Computed values

Task: estimate the r²SCAN+rVV10 result for Rb2CuCl4 (Cmce).
Answer: constant-volume specific heat capacity at 298 K 0.445 J/(g K)

Q: What does r2SCAN give for cubic Mg<sub>3</sub>HgS<sub>4</sub> (P-43m)?
A: The constant-volume specific heat capacity at 298 K is 0.443 J/(g K).

Task: estimate the r2SCAN result for sulvanite-type Cu3TaSe4 (P-43m).
Answer: constant-volume specific heat capacity at 298 K 0.275 J/(g K)

Q: What does r2SCAN give for rhombohedral strontium monouranate (R-3m)?
A: The constant-volume specific heat capacity at 298 K is 0.307 J/(g K).